compound & symmetry & method & result \\
\hline
PdAs$_{2}$ & Pa$\bar{3}$ & GGA-PBEsol & unit-cell volume 214.9 Å³; number of formula units Z 4 \\
Cd2Si7P7Te2 & P-3 & r2SCAN+rVV10 & unit-cell volume 1729 Å³; number of formula units Z 4 \\
CdAgPO$_{4}$ & Cmcm & PET-OMAD-S (machine-learned potential) & unit-cell volume (Z = 4) 346.6 Å³ \\
TaNbP$_{2}$ & P3m1 & GGA-PBE & unit-cell volume 78.51 Å³; number of formula units Z 1 \\